DFT results

Q: What does DFT (r2SCAN) give for LiZn [Pm-3m]?
A: The volume of the unit cell is 28.59 Å³, the number of atoms in the cell is 2 and the volume per atom is 14.30 Å³.